formula, space group, functional, result
Au2Ru2La5, "Cmce, no. 64", r²SCAN, cell volume (Z = 4) 964.1 Å³
Al2GaN3, "Cm, no. 8", HSE, cell volume 257.0 Å³; number of atoms in the cell 24